Simulation summary

Crystal, Symmetry, Functional, Remark, Result
Cs4Pb3Ge, "P-43n, no. 218", r²SCAN+rVV10, -, cell volume V 2980 Å³; number of atoms in the cell 64; volume per atom 46.56 Å³
ReMoP2, "P6_3/mmc, no. 194", LDA, -, unit cell volume 111.4 Å³; number of formula units Z 2
Y3CN, "P3m1, no. 156", r2SCAN, -, unit cell volume (Z = 1) 98.65 Å³
Mg6Se5S, "P-62m, no. 189", PBEsol, -, cell volume 237.7 Å³; number of formula units Z 1; volume per atom 19.81 Å³
Ag, Im-3m, SCAN, -, volume of the conventional unit cell 34.20 Å³; number of atoms in the cell 2
CsKGeF6, P3m1, LDA, doubtful: it relaxed to a cell whose proportions differ from the given one's by over 8%, volume of the conventional unit cell (9 atoms) 135.4 Å³
Sn2GeSiO8, "I-4, no. 82", SevenNet-l3i5+D3(BJ) (machine-learned potential), -, cell volume V 246.1 Å³; number of formula units Z 2
MgCu2S2Se, "P3m1, no. 156", PBEsol, -, volume of the conventional unit cell 118.2 Å³; number of atoms in the cell 6
Ca6In2NF, "Fm-3m, no. 225", r2SCAN, -, conventional cell volume (Z = 4) 966.0 Å³
CsFeBr4, Pnma, r²SCAN+U+rVV10, -, conventional cell volume (Z = 4) 878.9 Å³
Zn2NF, "Pna2_1, no. 33", r2SCAN, -, unit cell volume (Z = 4) 259.0 Å³
Rb3Al2GaBi3H3, "R3, no. 146", HSE06, -, unit cell volume (hexagonal axes) 1018 Å³; number of atoms in the cell 36